[DFT-r2SCAN] MgRh contact on 4H-SiC(000-1): interface energy = 1.02 J/m²
[DFT-r2SCAN] ScPd on N-terminated diamond(001): interface energy = 1.19 J/m²
[DFT-r2SCAN] LaB₆ contact on 6H-SiC(0001): interface energy = 2.94 J/m²
[DFT-r2SCAN] Er₃Si₅ contact on Si(001), with Te segregation: interface energy = 0.80 J/m²
[DFT-r2SCAN] NbS contact on β-Ga₂O₃(100): interface energy = -0.50 J/m²
[DFT-r2SCAN] Y₃Si₅ contact on AlSb(001): interface energy = 0.38 J/m²
[DFT-r2SCAN] TaIr3 on Si(110): interface energy = 0.07 J/m²
[DFT-r2SCAN] Er₃Si₅ contact on Si(111), with Cl segregation: interface energy = 0.06 J/m²
[DFT-r2SCAN] Li contact on ZnO(000-1): interface energy = -6.44 J/m²
[DFT-r2SCAN] NiAl on 4H-SiC(000-1): interface energy = 2.09 J/m²
[DFT-r2SCAN] Sc on Ga2AsP(001): interface energy = -2.26 J/m²
[DFT-r2SCAN] Re₃B contact on O-terminated diamond(001): interface energy = 0.27 J/m²